Computed values

BaSc4Ti22Tc24 (#123) was studied in r²SCAN, where its volume of the unit cell (Z = 1) equals 846.6 Å³. MgTi2Sn (#123) was studied in optB86b-vdW, where its volume of the unit cell (4 atoms) equals 73.97 Å³.